Calculated properties

With DFT-r2SCAN, we obtain for ZnBeVBO₆ (C2) a calculated direct gap Eg^dir of 2.71 eV.

With r2SCAN+rVV10 with HSE06 band edges, we obtain for hexagonal GaS(0001) grown on rhombohedral CrCl₃(0001) a valence band offset Ev(GaS) − Ev(CrCl₃) of 2.37 eV and a conduction band offset Ec(GaS) − Ec(CrCl₃) of 0.739 eV.

Calculations on La₂YScSe₆ (P2₁/c) (at 600 K) with r2SCAN+rVV10 yield a lattice thermal conductivity along the a axis of 0.69 W m-1 K-1, a phonon thermal conductivity along b of 0.95 W m-1 K-1 and a κL along c of 0.80 W m-1 K-1.

With DFT-r2SCAN, we obtain for Y3IrPd2In3 (P-62m) a shear modulus of 26.6 GPa, a modulus of elasticity of 73.4 GPa, a lateral contraction ratio ν of 0.38, a ρ of 8.63 g/cc, a modulus of hydrostatic compression of 99.2 GPa and a universal elastic anisotropy (AU) of 0.92.